| formula | symmetry | system | theory | remark | result |
|---|---|---|---|---|---|
| HoFe3B2 | P6/mmm, #191 | - | MACE-MPA-0 (machine-learned potential) | - | B_0 190 GPa |
| NaSrCrH6 | F-43m, #216 | - | r²SCAN | - | avg. spin mag. moment per Cr (own + induced) 3 Bohr magnetons |
| Ba2Y2Ni4Ir3 | C2/m, #12 | - | r²SCAN | - | cell volume per atom 21 A^3/atom |
| Ca2YC6 | Immm | - | r²SCAN | - | magnetic moment per atom 0.0 μ_B/atom |
| Pt7BiSb2 | I4/mmm, #139 | antimony-121 Mössbauer spectra | r²SCAN | - | δ(Sb) relative to InSb 2.13 mm/s; Sb Mössbauer quadrupole coupling constant e²qQ 1.79 mm/s; V_zz at the Sb nucleus -4.08 ×10²¹ V/m²; Sb quadrupolar asymmetry parameter η_Q 0.00 |
| CuMnVO4 | Cmcm, #63 | - | r²SCAN+U | - | B_0 122 GPa |
| CeAu4ZnGa | I-4m2, #119 | - | GGA-PBEsol | - | unit cell dimension a 6.944 angstrom; c-axis lattice parameter 5.321 angstrom; calculated density 13.76 g cm⁻³; average nearest-neighbour interatomic distance 2.761 angstrom |
| L10 NiFe | - | - | MACE-MPA-0 (machine-learned potential) | without LO-TO splitting | highest optical phonon frequency at Γ 251 cm^-1 |